When a small electron polaron in Ag2GeTeS2 in Imm2 is calculated with r²SCAN+rVV10 (remark: no self-trapped carrier was found), the trapping energy is 0.00 eV.

When n-type carriers in Ag2GeTe2S in Cmc21 is calculated with r²SCAN with spin–orbit coupling (remark: The undoped crystal's own electrons and holes change the coefficient by 10 μV/K or more up to 10¹⁹ per cm³ at 600 K and up to 10²⁰ at 900 K, and the second set's often at heavier doping and lower temperature too. Those values hang on the gap, and on giving electrons and holes the same relaxation time. r2SCAN usually makes a gap too narrow. HSE06 gives these bands a gap of 0.62 eV), the S at carrier concentration 1e+18 cm⁻³ and T = 600 K is -159 uV/K, the S at carrier concentration 1e+19 cm⁻³ and T = 600 K is -203 uV/K, the S at carrier concentration 1e+20 cm⁻³ and T = 600 K is -157 uV/K and the S at carrier concentration 1e+21 cm⁻³ and T = 600 K is -79 uV/K.

We ran PBEsol on CuGe2As3 in Cc (lattice fixed to that of CuSn2As3) and found that its lowest optical-branch frequency at the BZ center (negative for an imaginary mode) is 61.97 cm-1.

When holes trapped by the film itself in amorphous SrTiO3 is calculated with HSE06 (remark: this method missed its lab check; a learned potential made the glass), the σ[ε_vert(+1→0) − E_VBM] over sites is 0.37 eV.

We ran r²SCAN+rVV10 on Ba5CrN5 in C2/m and found that its energy above the convex hull is 0.0 meV atom⁻¹, its atomisation energy per atom is 4.52 eV atom⁻¹ and its crystallographic density Dx is 5.00 g/cc.

When tetragonal TiAl(001) on orthorhombic Rb2ZnCl4(001) is calculated with r²SCAN+rVV10 (remark: this method failed a lab check: work of separation), the work per unit area to separate the interface into two free surfaces is 0.942 J m⁻².

We ran r²SCAN+rVV10 shifted to the HSE06 gap on C13H13ClN2O in P-1 and found that its long-wavelength limit of the optical refractive index n∞ is 1.99, its electronic dielectric constant is 3.96, its index of refraction n for 589 nm light is 2.19, its long-wavelength birefringence is 0.711, its refractive-index anisotropy at 589 nm is 0.966 and its direct absorption edge (α = 1 μm⁻¹) is 2.54 eV.

We ran HSE06+BSE on Ba2ZrGeO6 in I4/mmm and found that its lowest direct exciton binding energy is 0.652 eV and its refractive index n at 589 nm with electron-hole interaction is 2.115.